DFT results

vdW-DF3-opt2 gives AlVTe2O8 (P21/c) a volume of the conventional unit cell of 611.5 Å³ and a number of atoms in the cell of 48.
LDA gives In3GaP4 (P-4m2) a unit cell volume of 188.3 Å³ and a number of formula units Z of 1.